compound	symmetry	functional	unit cell volume (20 atoms) [Å³]
Cu2GeSiO6	Pmmn	r²SCAN+U	237.2